DFT results

Calculations on F-43m BAs(110) on R3m InGaZnO4(11-20) with r²SCAN+rVV10 yield a work per unit area to separate the interface into two free surfaces of 1.54 J/m², a shortest nearest-neighbour distance across the interface of 1.37 Å and an interfacial dipole of 0.79 eV.

With HSE06 + spin-orbit coupling, we obtain for n-type conduction in GaCuTeS (Cc, #9) a peak relaxation-time-normalized power factor at 300 K with S at least 100 μV K⁻¹ in absolute value of 1.5 ×10¹⁰ W/(m K² s) and a peak relaxation-time-normalized power factor at 600 K with S at least 100 μV K⁻¹ in absolute value of 9.7 ×10¹⁰ W/(m K² s).

With PBE0, we obtain for the Cu_i–Zn_Al pair in α-Al2O3 (R-3c, #167) (remark: Zn_Al–Cu_i can rearrange into a lower defect) an association energy (Zn_Al⁻ + Cu_i²⁺ -> (Zn_Al–Cu_i)⁺, positive = bound) of 1.14 eV and an association energy (Zn_Al⁻ + Cu_i⁺ -> (Zn_Al–Cu_i)⁰, positive = bound) of 0.76 eV.

Calculations on ZnCdSe2 (Amm2, #38) with AM05 yield a volume per atom of 22.3 Å^3/atom.

With r²SCAN, we obtain for VO2F (Cc) a minimum vanadium–oxygen bond distance d_min of 1.60 Å and a minimum vanadium–fluorine bond distance d_min of 1.84 Å.

Calculations on Na2MgSbI (P4/nmm) with optB86b-vdW yield a calculated density of 3.54 g/cm^3 and an energy above the convex hull of competing phases of 18 meV atom⁻¹.

With r²SCAN shifted to the HSE06 gap, we obtain for FrRb2F3 (Immm) a refractive index in the long-wavelength limit of 1.50, an electronic dielectric constant of 2.24, a refractive index at 589 nm of 1.51, a double refraction at long wavelengths of 0.005, a birefringence (λ = 589 nm) of 0.005 and an Abbe value of 79.

With r²SCAN with HSE06 band edges, we obtain for a C_O center in Sc2Se3O9 (P63/m, #176) (Wyckoff position 12i (0.17, 0.75, 0.58)) (remark: further charges may be stable) a (−/2−) level relative to the valence band maximum of 3.80 eV.

With r²SCAN+rVV10, we obtain for the (100) surface plane of Cd2TeSe (P-4m2, #115) (a half layer of CdTe termination above CdSe) a theoretical electronic band gap of the surface of 0.92 eV.

Calculations on Ba2SiS4 (P21/m, #11) (cell parameters taken from Sr2SiS4) with GGA-PBEsol (remark: without LO-TO splitting) yield an ω_max(Γ) of 550 1/cm.

With r²SCAN+rVV10, we obtain for Ga5P3Te3 (Pmm2, #25) (T/K = 600) a median group velocity of heat-carrying phonons along the direction of lowest thermal conductivity of 1.4 km/s and a median lifetime of heat-carrying phonons along the direction of lowest thermal conductivity of 18 ps.

Calculations on Cu2LaCaAs2 (P-3m1, #164) with optB88-vdW yield a volume per atom of 20.9 Å^3/atom.

With r²SCAN, we obtain for TaO5P (Pnma, #62) a cohesive energy per atom with spin-orbit coupling (SOC) of 6.40 eV/atom.

With r²SCAN with HSE06 band edges, we obtain for As vacancy in CaMg(AsO4)F (C2/c) a no. of unpaired e⁻ (charge +2) of 1, a no. of unpaired e⁻ (charge +1) of 0.00, a no. of unpaired e⁻ (charge 0) of 1, a no. of unpaired e⁻ (charge -1) of 0.00 and a no. of unpaired e⁻ (charge -2) of 1.

With r²SCAN, we obtain for Al4Ni2HfLa (Amm2, #38) a Vzz(La) of 5.41 ×10²¹ V/m², an electric field gradient asymmetry η at the lanthanum nucleus of 0.38, an abs(CQ) for La of 26.9 MHz, a highest La NQR frequency of 5.69 MHz, a Vzz(Hf) of -21.8 ×10²¹ V/m² and an electric field gradient asymmetry η at the hafnium nucleus of 0.37.

With HSE06 + spin-orbit coupling, we obtain for n-type conduction in Zn3MgO4 (Pmn21, #31) a Seebeck coefficient S at T = 300 K and doping concentration 1e+18 cm⁻³ of -335 μV/K, a Seebeck coefficient S at T = 300 K and doping concentration 1e+19 cm⁻³ of -153 μV/K and a Seebeck coefficient S at T = 300 K and doping concentration 1e+20 cm⁻³ of -42 μV/K.